{"formula": "Cd2InNaTe4", "sg": "#121", "xc": "r2SCAN+rVV10", "unit cell volume (Z = 2) [Å³]": 576.8, "volume per atom [Å³]": 36.05}
{"formula": "AlHgInSe2Te2", "sg": "#5", "xc": "SevenNet-l3i5 (machine-learned potential)", "unit cell volume (Z = 2) [Å³]": 449.5}
{"formula": "Al3Ni2W3", "sg": "#189", "xc": "SevenNet-0 (machine-learned potential)", "unit-cell volume [Å³]": 115.8, "number of atoms in the cell": 8}
{"formula": "Y3RuGa3Ge2", "sg": "P-62m", "xc": "PET-MAD-S 1.6 (machine-learned potential)", "unit cell volume [Å³]": 177.1, "number of atoms in the cell": 9}